Simulation summary

Formula & Space group & Case & lab value & Theory & Remark & Theoretical energy band gap [eV] \\
\hline
tetragonal CdAg₂VS₄ & I-4 & - & - & AM05 & - & 0.0 \\
C15H9F5N2O & P-1 & - & - & HSE06 & - & 2.9 \\
monoclinic tungsten(VI) oxide & Pc & - & optical gap = 3.05 eV (ε, single crystal, slightly reduced WO3-x, insulating phase below about 250 K) & HSE06 & - & 3.6 \\
Sr2CrO3Cl & P4/nmm & - & - & HSE06 & - & 3.9 \\
LiGaThCl6 & P-31c & - & - & HSE06 & - & 4.5 \\
orthorhombic carbon diselenide & Pbcn & at 2 GPa & - & HSE06+D3 & - & 2.3 \\
cubic PtGaGe & F-43m & - & - & HSE12s+SOC & - & 0.0 \\
monoclinic calcium peroxide & C2/c & - & - & HSE06 & - & 5.3 \\
monoclinic K₃LaTh₂Te₆ & C2/m & - & - & r2SCAN+rVV10 & - & 0.0 \\
SrCa3Ge4 & Cm & -1% uniaxial strain along [100] & - & HSE12s & - & 0.0 \\
monoclinic Fr₂Mg₂Te₃ & C2/m & - & - & HSE06 & - & 2.3 \\
SrPdPuS3 & P21/m & - & - & HSE06 & - & 0.0 \\
Zn3Te2Se & Cc & - & - & HSE06 & - & 2.2 \\
monoclinic Tb₆Dy₃Tm₂Th & C2/m & - & - & r²SCAN & 4f levels left out & 0.0 \\
CoSbTe2 & Immm & - & - & r2SCAN+rVV10 & - & 0.0 \\
rhombohedral CaZn₃SeTe₃ & R3m & - & - & DSH & - & 2.8 \\